Computed values

formula  case  method  maximum PF/τ at 300 K [×10¹⁰ W/(m K² s)]  maximum PF/τ at 600 K [×10¹⁰ W/(m K² s)]  maximum PF/τ at 900 K [×10¹⁰ W/(m K² s)]
Y3Al5O12 garnet  free carriers (electrons)  r²SCAN with spin–orbit coupling  4.2  12  16